First-principles data

formula, space group, theory, hole effective mass mh* at 5° from [100] [m₀], hole effective mass along the b axis [m₀]
KAgGaF6, C2, r2SCAN, 4.2, 25